| Compound | Symmetry | Case | Theory | Remark | Result | experiment |
|---|---|---|---|---|---|---|
| MgCd3Te4 | P-43m | Cd vacancy | r²SCAN+rVV10 with HSE06 band edges | further charges may be stable | PL FWHM (300 K, electron capture, initial charge -1) 0.36 eV | - |
| ZrCuGeP | P4/nmm | - | r2SCAN meta-GGA | - | zirconium electric field gradient (V_zz) 1.82 ×10²¹ V/m²; asymmetry parameter of the electric field gradient at Zr 0.00; absolute value of the nuclear quadrupole coupling constant of zirconium 7.76 MHz; highest-frequency Zr NQR line 2.33 MHz; copper electric field gradient (V_zz) 1.10 ×10²¹ V/m²; asymmetry parameter of the electric field gradient at Cu 0.00 | - |
| α-Al(110)/monoclinic LuNbO4(010) junction | - | - | r²SCAN+rVV10 | - | d_min (film–substrate) 1.83 Å; interfacial dipole energy 0.198 eV | - |
| Y4RuPd2 | R-3m, #166 | - | r2SCAN meta-GGA | - | formation energy per atom -0.61 eV atom⁻¹ | - |
| BaCuTeF | P4/nmm | - | r2SCAN meta-GGA | - | ΔE_hull 0.0 meV atom⁻¹; cohesive energy 4.41 eV atom⁻¹; mass density 6.27 g cm⁻³; heat of formation with spin-orbit effects included -2.135 eV atom⁻¹ | - |
| YBiO3 | R3c, #161 | V_{O} center | r²SCAN with HSE06 band edges | further charges may be stable | (0/+2) level relative to the valence band maximum 2.51 eV; (0/+2) level's depth below the conduction band minimum 1.79 eV | - |
| Ba2(BO3)Br | P-3m1, #164 | Pr_{Ba} center, site 2d at 1/3 2/3 0.07 | r²SCAN with HSE06 band edges | further charges may be stable; 4f levels left out | (0/+1) level relative to the valence band maximum 4.28 eV | - |
| amorphous Si8B35C57 (ρ = 2.946 g/cm³) | - | - | r²SCAN+rVV10 | a learned potential made the glass; the glass is under strong stress | κ_min (Cahill-Pohl, 300 K) 1.9 W/m-K; high-temperature minimum thermal conductivity (Cahill model) 4.3 W/m-K; longitudinal sound velocity v_l 13.4 km/s; transverse sound velocity v_t 7.78 km/s | - |
| M-YNbO4 | - | - | HSE06 hybrid DFT | - | theoretical lowest direct bandgap 5.38 eV | optical gap = 4.4 eV (luminescence excitation spectrum) |
| TaVCoPt | Pmmm, #47 | - | r2SCAN meta-GGA | - | number of electrons in occupied 5d states per Pt atom 8.8; occupied Pt 5d band centre relative to E_F -4.60 eV | - |
| Ti3AuC | Pm-3m | neutral Ti vacancy, 40-atom cell | DFT (PBEsol) | - | density of states within about 0.4 eV of the Fermi energy 0.762 states/eV per atom | - |
| GdAg2In | Fm-3m, #225 | - | r2SCAN meta-GGA | - | average Gd Bader charge 1.51 e; average Ag Bader charge -0.70 e; average In Bader charge -0.11 e | - |
| PtZn2Ga8 | C2/m, #12 | - | r2SCAN meta-GGA | - | unscreened Drude plasma energy 5.58 eV; smallest principal Drude plasma energy ħω_p 4.40 eV; lowest plasmon energy 14.06 eV; −ε_1/ε_2 at 633 nm 0.42; total solar absorptance of an opaque surface 28 %; luminous transmittance of a 10 nm thick film 13 % | - |
| C4H3N3 | Pc | - | r²SCAN+rVV10 shifted to the HSE06 gap | - | refractive index n_b at 589 nm 1.59; refractive index at 589 nm in a direction 36° from the a axis 1.74; refractive index at 43° from [001] at a wavelength of 589 nm 2.07 | - |
| YbNi4Au | F-43m, #216 | (100)-oriented surface, Au-terminated, with 2 Ni beneath and, on the other side, terminated by 2 Ni, with Yb beneath | r2SCAN meta-GGA | - | mean surface energy γ 1.97 J/m²; average isotropic surface stress (positive = tensile) 0.9 N/m | - |
| Ba2HfO4 | I4/mmm, #139 | at 15 GPa | HSE06 hybrid DFT | doubtful: two programs disagree under PBEsol | theoretical band-gap energy 4.78 eV | - |
| AgAlTe2 | Amm2, #38 | - | r²SCAN+D4 | doubtful: it includes the strain energy of another functional's geometry | formation energy per atom -0.30 eV atom⁻¹ | - |
| C6H4Cu2N4S2 | P2_1/c, #14 | n-type carriers | HSE06 with spin–orbit coupling | - | Seebeck coefficient α for a doping density of 1e+18/cm³ at 300 K -722 uV/K; Seebeck coefficient α for a doping density of 1e+19/cm³ at 300 K -524 uV/K; Seebeck coefficient α for a doping density of 1e+20/cm³ at 300 K -325 uV/K; Seebeck coefficient α for a doping density of 1e+21/cm³ at 300 K -125 uV/K | - |
| V4NbGe4 | I4/m, #87 | - | HSE06 hybrid DFT | - | formation energy per atom 0.00 eV atom⁻¹ | - |
| Cd4As2Br3 | Pa-3, #205 | - | DFT (PBEsol) | - | formation energy per atom -0.46 eV atom⁻¹ | - |
| PbY3BiSi3O13 | P6_3, #173 | temperature: 300 | Boltzmann equation in PET-MAD, on a structure that the potential relaxed and DFT didn't | - | coherence (tunnelling) conductivity normalised to total κ_L at 300 K (BTE, MLIP force constants) 54.04 %; 4ph share of the total scattering rate of heat-carrying phonons at 300 K (phonon BTE with an ML potential) 12.8 %; thermal-conductivity-weighted median phonon mean free path at 300 K from the BTE with a machine-learning interatomic potential 2.7 nm; MLIP lattice thermal conductivity in the a direction at 300 K from the phonon BTE 0.89 W/m-K; lattice thermal conductivity along the b axis at 300 K from the Boltzmann transport equation with a machine-learning potential 0.89 W/m-K; lattice thermal conductivity along the c axis at 300 K (BTE, MLIP) 1.81 W/m-K | - |
| Ba4LaO5 | I4 | - | SOGGA | - | density of states within about 0.4 eV of the Fermi energy 0.212 states/eV per atom | - |
| Sr3Ag4Ge2 | C2/m, #12 | - | r2SCAN meta-GGA | - | interband ε_2 at 0.5 eV 71; interband ε_2 at 0.75 eV 32; interband ε_2 at 1 eV 23; interband ε_2 at 1.25 eV 16; interband ε_2 at 1.5 eV 18; interband ε_2 at 2 eV 16 | - |
| CaNi2Ga2 | I4/mmm, #139 | - | r2SCAN meta-GGA | - | unscreened Drude plasma energy 4.84 eV; smallest principal Drude plasma energy ħω_p 4.78 eV; lowest plasmon energy 13.90 eV; −ε_1/ε_2 at 633 nm 0.59; total solar absorptance of an opaque surface 35 %; luminous transmittance of a 10 nm thick film 36 % | - |
| Sc4Rh3Au | P4/mmm, #123 | - | r2SCAN meta-GGA | - | interband ε_2 at 3 eV 6.5; interband ε_2 at 5 eV 12 | - |
| In2Al5As4P3 | R3m, #160 | - | DFT-LDA | - | directionally averaged hole effective mass (harmonic mean) 0.307 mₑ | - |
| Mg2CaI6 | C2/m, #12 | - | rVV10 | - | minimum optical phonon frequency ω_min at the Γ point (imaginary modes negative) 35.32 cm-1 | - |
| BaGeF6 | R-3m | F vacancy | r²SCAN with HSE06 band edges | - | 0–0 transition energy for hole capture starting from charge state 0 5.37 eV; Franck–Condon shift for hole capture at charge 0 2.62 eV; mean phonon energy ħω for hole capture at q = 0 47 meV; lower limit of the Huang-Rhys parameter for hole capture at q = 0 55.6; classical barrier ΔE_b for non-radiative hole capture in the 0 charge state 0.72 eV; E_em (radiative h⁺ capture, initial charge 0) 2.74 eV | - |
| RbZn4P3 | P4/mmm, #123 | hole transport | HSE06 with spin–orbit coupling | - | peak thermoelectric power factor per relaxation time at 300 K 17 ×10¹⁰ W/(m K² s); peak thermoelectric power factor per relaxation time at 600 K 36 ×10¹⁰ W/(m K² s); peak thermoelectric power factor per relaxation time at 900 K 57 ×10¹⁰ W/(m K² s) | - |
| α-Pt2Si(112)/orthorhombic ZrGe2(021) junction | - | - | r²SCAN+rVV10 | - | work of separation per unit area 2.31 J/m²; d_min (film–substrate) 2.40 Å; contact potential across the interface 0.65 eV | - |
| YNi2RhGa4 | R-3m, #166 | - | r2SCAN meta-GGA | - | unscreened Drude plasma energy 4.26 eV; smallest principal Drude plasma energy ħω_p 2.79 eV; lowest plasmon energy 14.64 eV; −ε_1/ε_2 at 633 nm 0.11; total solar absorptance of an opaque surface 42 %; luminous transmittance of a 10 nm thick film 32 % | - |
| La2Be2O5 | C2/c | at 300 K | r2SCAN meta-GGA | - | median phonon MFP for thermal transport 2.8 nm; median group velocity of heat-carrying phonons 2.3 km/s; τ_median of heat-conducting phonons 1.6 ps | - |